| compound | space group | functional | remark | net magnetic moment per formula unit [μB] |
|---|---|---|---|---|
| Heusler Co2TiAl | Fm-3m | r²SCANh | in its own antiferromagnetic order | 0.00 |
| Zr2O(PO4)2 | Cmce | r²SCAN | - | 0.00 |
| Ca2Nd2Sn2O | I4/mmm | GGA-PBEsol | 4f moments left out | 0.00 |
| LiSc2O3 | Cmmm | r²SCAN | - | 0.00 |
| Ni2O3 | R-3 | r²SCAN | - | 0.00 |
| TaMnRu2 | P4/mmm | r²SCAN-L | other calculations of this phase find no net moment | 3.96 |
| Cs2SiS3 | C2/m | r²SCAN+rVV10 | - | 0.00 |
| UNiSb2 | P4/nmm | r²SCAN | - | 0.00 |